| Formula | Symmetry | Case | Theory | avg. dopant–NN distance (6 neighbors) [angstrom] | Volume change per atom [%] |
|---|---|---|---|---|---|
| K2TlAsCl6 | R3 | Sr substituting for K (site 1 of 2), 1 in 6 | r²SCAN | 2.918 | 0.121 |